Computed values

We ran r2SCAN+U on IrCuO$_{2}$ in R$\bar{3}$m and found that its cell volume (hexagonal axes) is 147.2 Å³ and its number of formula units Z is 3.

When Ru$_{3}$Mo in Cmcm is calculated with PBEsol, the cell volume is 220.5 Å³ and the number of atoms in the cell is 16.

We ran r2SCAN on InSc$_{3}$O in Pm$\bar{3}$m and found that its cell volume is 87.15 Å³ and its number of formula units Z is 1.

When Hf$_{2}$TeO$_{6}$ in P$\bar{1}$ is calculated with r2SCAN+rVV10, the cell volume is 897.8 Å³ and the number of formula units Z is 8.